DFT results

When ZrSHCl [R3m] (+2.4% uniaxial strain along [1-100]) is calculated with HSE06+D3(BJ), the lowest zone-center optical phonon frequency (negative if imaginary) is 190.1 1/cm.
We ran r2SCAN+rVV10 on Tb5Sb3 [P63/mcm, no. 193] and found that its n(Tb 5d) per atom summed over filled states is 2.3, its Tb 5d-band center vs. E_F (occupied states) is -1.96 eV, its n(Sb 5s) per atom summed over filled states is 1.5, its Sb 5s-band center vs. E_F (occupied states) is -9.89 eV, its n(Sb 5p) per atom summed over filled states is 3.7 and its Sb 5p-band center vs. E_F (occupied states) is -3.15 eV.
When the (110) surface of Rh8Zn5B4 [Cmmm] is calculated with r2SCAN, the γ_surf is 1.86 J m⁻².
We ran HSE06 on Nb incorporated on the W sublattice in Lu2WO6 [P212121, no. 19] and found that its (0/1-) CTL above the VBM is 1.17 eV and its (0/1-) CTL below the CBM is 3.80 eV.
When γ-CuTi-type TiAg is calculated with PBEsol+DMFT at 600 K with a fixed double counting, the magnetic-ion PDOS normalized to the total DOS at the poorer DMFT gap edge (0 when the gap is absent or determined by a wide band) is 0.00 %.
When conduction-band electrons in Bi3AlO6 [Cmc21, no. 36] is calculated with HSE06 with spin–orbit coupling, the maximum S²σ/τ at 300 K is 9.3 ×10¹⁰ W/(m K² s), the maximum S²σ/τ at 600 K is 15 ×10¹⁰ W/(m K² s) and the maximum S²σ/τ at 900 K is 19 ×10¹⁰ W/(m K² s).
When HgSb2S2Cl2 [C2/m, no. 12] (lattice parameters set to HgSb2Se2Cl2 values) is calculated with r2SCAN, the mean distance to the closest neighbouring atom is 2.712 angstrom and the mean bond length between the S site and its 3 nearest neighbours is 2.620 angstrom.
We ran r2SCAN shifted to the HSE06 gap on ThNCl [P4/nmm, no. 129] and found that its static index of refraction (electronic only) is 2.29, its electronic contribution to the dielectric constant is 5.25, its refractive index at 589 nm is 2.36, its Δn (long-wavelength limit) is 0.063, its birefringence Δn at 589 nm is 0.069 and its Abbe's number is 27.
We ran r2SCAN on Ba2Ag3GaGe4 [P-4m2, no. 115] and found that its ε_1 at 633 nm is 0.75 and its imaginary part of the dielectric function at 633 nm is 12.
When Ca2MgCu4Ga3 [P-4m2, no. 115] is calculated with r2SCAN, the unscreened Drude ħω_p is 5.56 eV, the minimum principal-axis bare plasma energy ħω_p,min is 4.34 eV, the lowest plasmon energy ħω_pl is 12.38 eV, the localised surface plasmon Q factor (−ε_1/ε_2) for 633 nm light is 1.4, the opaque-surface solar absorptance α_sol is 25 % and the light transmittance τ_v of a 10 nm layer is 37 %.
When Y2MgIr4Ga3 [P-4m2] is calculated with r2SCAN, the single-crystal elastic constant C11 is 179 GPa, the single-crystal elastic constant C12 is 95.7 GPa, the single-crystal elastic constant C13 is 136 GPa, the single-crystal elastic constant C33 is 184 GPa, the single-crystal elastic constant C44 is 18.6 GPa and the single-crystal elastic constant C66 is 49.2 GPa.
When a substitutional Sn impurity paired with H in an interstitial position in diamond cubic Si is calculated with HSE06, the metastable (1+/0) CTL above the VBM is 0.80 eV, the metastable (1+/0) CTL below the CBM is 0.35 eV, the metastable (0/1-) CTL above the VBM is 0.58 eV and the metastable (0/1-) CTL below the CBM is 0.57 eV.
When Nb6FeSn [Pm-3, no. 200] is calculated with r2SCAN, the D(E_F) is 0.96 per eV per atom.
We ran r2SCAN on Ca2ZnAsSb [Cmc21] (remark: doubtful) and found that its ε_s is 17.3.
When Au2Be [I4/mmm, no. 139] is calculated with r2SCAN, the shear modulus is 30.1 GPa, the Young modulus is 84.6 GPa, the transverse contraction ratio is 0.41, the volumetric mass density is 15.6 g/cm³, the bulk modulus is 149 GPa and the elastic anisotropy index Aᵁ is 0.60.
We ran r2SCAN on Au2AgSb [Pmmm, no. 47] and found that its shear modulus is 24.1 GPa, its Young modulus is 66.7 GPa, its transverse contraction ratio is 0.39, its volumetric mass density is 12.6 g/cm³, its bulk modulus is 95.5 GPa and its elastic anisotropy index Aᵁ is 3.2.